- Sr4Ag3Au in Pmm2: DFT (r2SCAN) theoretical E$_{gap}$ 0.00 eV
- Sr2Rh3Sb2 in C2/m: DFT (r2SCAN) ε$_2$ at 3 eV excluding the intraband (Drude) term 9.3, ε$_2$ at 5 eV excluding the intraband (Drude) term 5.2
- Al$_2$CoFe$_2$IrTi$_2$ in P$\bar{4}$m2, no. 115, recoil-free γ-ray resonance absorption by iron-57: DFT (r2SCAN) mean IS (rel. to alpha-iron) 0.15 mm/s
- NiAlSc (Sc content 26.7%) in Pm$\bar{3}$m, no. 221, random substitutional alloy: DFT (r2SCAN) average first-neighbour Ni–Al interatomic distance 2.53 Å, average first-neighbour Ni–Sc interatomic distance 2.62 Å
- Cu$_2$HfTe$_3$ in C2/m, no. 12, substitutional I on the Te site, 4i, frac. coords. 0.42 0 0.64, growth conditions minimizing the defect's E$_{form}$: r2SCAN with HSE06 band edges formation energy in the +1 charge state with the Fermi level at the valence band maximum 0.80 eV, formation energy in the 0 charge state with the Fermi level at the valence band maximum 1.29 eV
- Re4CoNiSn6 in Immm: hybrid DFT (HSE06) DOS near E$_F$ (about ±0.4 eV) 0.298 states/eV per atom, highest phonon frequency at q = 0 for the cell used in the calculation 233.8 cm^-1
- Ga$_3$InN$_4$ in Cm, no. 8, Ga self-interstitial: hybrid DFT (HSE06) (remark: further charges may be stable) triple donor level (+3/+2) above E$_v$ 2.02 eV, triple donor level (+3/+2) below E$_c$ 0.16 eV, double donor level (+2/+1) above E$_v$ 2.11 eV, double donor level (+2/+1) below E$_c$ 0.07 eV, donor level (+1/0) above E$_v$ 2.16 eV, donor ionization energy (+1/0) 0.02 eV
- CdLa$_2$Rh$_2$ in P4/mbm, no. 127: DFT (r2SCAN) ε$_2$ at 0.5 eV excluding the intraband (Drude) term 80, ε$_2$ at 0.75 eV excluding the intraband (Drude) term 44, ε$_2$ at 1 eV excluding the intraband (Drude) term 33, ε$_2$ at 1.25 eV excluding the intraband (Drude) term 33, ε$_2$ at 1.5 eV excluding the intraband (Drude) term 31, ε$_2$ at 2 eV excluding the intraband (Drude) term 23
- Cr$_2$O$_6$VZn in P1, no. 1: r2SCAN+U and HSE06 (remark: signs depend on the cell's orientation) d$_{11}$ 0.8 pC/N, d$_{12}$ -3.3 pC/N, d$_{13}$ 0.0 pC/N, d$_{14}$ 2.3 pC/N, d$_{15}$ -9.7 pC/N, d$_{16}$ -2.9 pC/N
- LaYGe2O7 in Imma, neutral O vacancy: DFT (r2SCAN) change in total cell magnetization due to one vacancy 0.00 μB
- Ba$_2$NpRb$_3$S$_6$ in C2/m, no. 12, recoil-free γ-ray resonance absorption by neptunium-237: r2SCAN+rVV10 isomer shift at Np nuclei (NpAl$_2$ standard) -19 mm/s
- Al$_3$NbNiW in R3m, no. 160: DFT (PBEsol) highest phonon frequency at q = 0 for the cell used in the calculation 570.9 cm^-1, energy relative to the composition-weighted average of W$_2$NiAl$_3$ and Nb$_2$NiAl$_3$ in their R$\bar{3}$m forms -24.40 meV per atom
- 4H-SiC in P63mc, Ti on Si's site next to a vacancy of C: hybrid DFT (HSE06) E$_{bind}$ (isolated defects minus complex) for $\mathrm{Ti_{Si}}^{0}$ + $\mathrm{V_{C}}^{+2}$ -> ($\mathrm{Ti_{Si}}$–$\mathrm{V_{C}}$)$^{+2}$ 0.75 eV, E$_{bind}$ (isolated defects minus complex) for $\mathrm{Ti_{Si}}^{0}$ + $\mathrm{V_{C}}^{+1}$ -> ($\mathrm{Ti_{Si}}$–$\mathrm{V_{C}}$)$^{+1}$ 1.54 eV, E$_{bind}$ (isolated defects minus complex) for $\mathrm{Ti_{Si}}^{0}$ + $\mathrm{V_{C}}^{0}$ -> ($\mathrm{Ti_{Si}}$–$\mathrm{V_{C}}$)$^{0}$ 1.95 eV, E$_{bind}$ (isolated defects minus complex) for $\mathrm{Ti_{Si}}^{0}$ + $\mathrm{V_{C}}^{-1}$ -> ($\mathrm{Ti_{Si}}$–$\mathrm{V_{C}}$)$^{-1}$ 2.75 eV, E$_{bind}$ (isolated defects minus complex) for $\mathrm{Ti_{Si}}^{0}$ + $\mathrm{V_{C}}^{-2}$ -> ($\mathrm{Ti_{Si}}$–$\mathrm{V_{C}}$)$^{-2}$ 3.08 eV
- La$_5$NSn$_2$Te in P4/mmm, no. 123: r2SCAN+rVV10 La 5d electron count per atom (filled states) 1.9, occupied La 5d band center relative to the Fermi level -2.11 eV, La 4f electron count per atom (filled states) 0.2, occupied La 4f band center relative to the Fermi level -1.92 eV, Sn 5s electron count per atom (filled states) 1.4, occupied Sn 5s band center relative to the Fermi level -6.95 eV
- FeRu$_2$V$_3$ in Cmmm, no. 65: DFT (r2SCAN) V 3d electron count per atom (filled states) 3.8, occupied V 3d band center relative to the Fermi level -2.53 eV, Fe 3d electron count per atom (filled states) 6.7, occupied Fe 3d band center relative to the Fermi level -2.59 eV, Ru 4d electron count per atom (filled states) 7.3, occupied Ru 4d band center relative to the Fermi level -3.60 eV
- As$_3$LaPd$_4$ in P4/mmm, no. 123: DFT (r2SCAN) ε$_2$ at 0.5 eV excluding the intraband (Drude) term 41, ε$_2$ at 0.75 eV excluding the intraband (Drude) term 30, ε$_2$ at 1 eV excluding the intraband (Drude) term 24, ε$_2$ at 1.25 eV excluding the intraband (Drude) term 18, ε$_2$ at 1.5 eV excluding the intraband (Drude) term 15, ε$_2$ at 2 eV excluding the intraband (Drude) term 14